Calculated properties

- LiCu$_{2}$Rh$_{3}$S$_{6}$ in No. 148: hybrid DFT (HSE06) conventional cell volume (hexagonal axes, 36 atoms) 549.6 Å³, volume per atom 15.27 Å³
- ZrSi$_{2}$O$_{6}$ in No. 5: DFT (PBE) cell volume V 293.9 Å³, number of formula units Z 2